First-principles data

At the PBEsol level, Mg₄PdAg₂ [R3̄m, rhombohedral] shows a unit-cell volume (hexagonal axes) of 395.1 Å³ and a number of formula units Z of 3. According to PET-OMAD-S (machine-learned potential), Ru₂MoNi [P6̄m2, hexagonal] has a unit cell volume of 52.86 Å³, a number of atoms in the cell of 4 and a volume per atom of 13.21 Å³. According to HSE06, MgB₂GeO₆ [R3̄, rhombohedral] has a cell volume V (hexagonal axes, Z = 3) of 260.7 Å³ and a volume per atom of 8.691 Å³. According to CHGNet 0.3.0 (machine-learned potential), Sr₂NiWO₆ [P4/mcc, tetragonal] (remark: not the ground state) has a unit cell volume of 257.8 Å³, a number of atoms in the cell of 20 and a volume per atom of 12.89 Å³. At the PET-MAD-S 1.6 (machine-learned potential) level, α-GeTe [R3m] shows a conventional cell volume (hexagonal axes, Z = 3) of 167.1 Å³ and a volume per atom of 27.85 Å³. At the MACE-MPA-0 (machine-learned potential) level, ordered FeSi₀.₂₅Ge₀.₇₅ [Im3̄m, cubic] shows a conventional cell volume of 181.1 Å³ and a number of atoms in the cell of 16. At the r2SCAN level, NbB₂ [C2/m, monoclinic] shows a unit cell volume of 676.1 Å³, a number of atoms in the cell of 72 and a volume per atom of 9.390 Å³. At the r2SCAN level, SrNd₂O₄ [Fd3̄m, cubic] shows a cell volume V (Z = 8) of 1046 Å³. At the r2SCAN level, La2FeCoO6 [R-3] shows a cell volume (hexagonal axes, Z = 3) of 344.3 Å³. According to vdW-DF2, TiIr₃O₈ [P2/m, monoclinic] has a unit cell volume (12 atoms) of 138.4 Å³. At the PBEsol level, Pb3SeSI2 [Cm] shows a cell volume of 483.4 Å³ and a number of atoms in the cell of 14. At the r2SCAN+rVV10+SOC level, TiSi₄C₅ [R3m, rhombohedral] shows a volume of the unit cell (hexagonal axes, Z = 3) of 324.9 Å³. At the r2SCAN level, BaCuCrTe3 [Cmcm] shows a volume of the unit cell of 671.3 Å³ and a number of formula units Z of 4. According to r2SCAN+U, CsCuNiF₅ [Imma, orthorhombic] has a conventional cell volume of 494.1 Å³ and a number of atoms in the cell of 32. According to PET-OMat-S (machine-learned potential), Rh8Ga [I4/mmm] has a cell volume V (18 atoms) of 254.2 Å³. At the vdW-DF-cx level, Al₂B₃P₄Sb [R3m, rhombohedral] shows a unit cell volume (hexagonal axes) of 493.5 Å³, a number of atoms in the cell of 30 and a volume per atom of 16.45 Å³. At the PET-OMat-S (machine-learned potential) level, IrNiIn₄ [P4/mmm, tetragonal] shows a volume of the conventional unit cell of 127.4 Å³ and a number of atoms in the cell of 6. At the PBEsol level, Ir2RhZn [I-4m2] shows a unit cell volume (Z = 2) of 109.2 Å³. According to r2SCAN+rVV10, NaAg(NO₃)₂ [R3̄, rhombohedral] has a cell volume V (hexagonal axes, Z = 3) of 365.4 Å³. According to r2SCAN, CrS₃ [Pnnm, orthorhombic] has a volume of the unit cell of 291.7 Å³, a number of formula units Z of 4 and a volume per atom of 18.23 Å³. According to LAK, ordered NbMoGe₀.₅Si₃.₅ [P4mm, tetragonal] has a unit cell volume (12 atoms) of 173.5 Å³. At the r2SCAN+rVV10 level, NbNiAs [Pnma, orthorhombic] shows a cell volume V of 168.1 Å³, a number of formula units Z of 4 and a volume per atom of 14.01 Å³. According to r2SCAN+rVV10, PbTb₄Te₃ [Pm3̄m, cubic] has a cell volume V (Z = 1) of 234.9 Å³. According to r2SCAN, TiNi₅ [Cmmm, orthorhombic] has a volume of the unit cell of 132.8 Å³ and a number of atoms in the cell of 12. At the PBE level, L10 FePt [P4/mmm, tetragonal] shows a conventional cell volume of 28.12 Å³ and a number of formula units Z of 1. At the rVV10 level, orthorhombic ZnAs shows a cell volume V (16 atoms) of 330.2 Å³ and a volume per atom of 20.64 Å³. At the r2SCAN level, BaPuN₂ [P6₃/mmc, hexagonal] shows a unit cell volume (8 atoms) of 142.6 Å³. At the r2SCAN level, CaMg₈Al₄ [I4/mmm, tetragonal] shows a unit cell volume of 559.0 Å³, a number of formula units Z of 2 and a volume per atom of 21.50 Å³. According to SevenNet-l3i5 (machine-learned potential), Cu₄ScGa₃O₈ [P3̄m1, trigonal] has a volume of the conventional unit cell (16 atoms) of 188.3 Å³. According to r2SCAN+rVV10, Nb₃C₂ [C2/m, monoclinic] has a unit-cell volume of 261.2 Å³, a number of atoms in the cell of 20 and a volume per atom of 13.06 Å³. At the PBEsol level, CdZn4S3Te2 [R3m] shows a cell volume (hexagonal axes) of 709.9 Å³ and a number of atoms in the cell of 30. According to r2SCANh, ordered Hg₀.₁₂₅Mg₀.₈₇₅S₀.₇₅Se₀.₂₅ [P3m1, trigonal] has a cell volume (16 atoms) of 380.3 Å³ and a volume per atom of 23.77 Å³.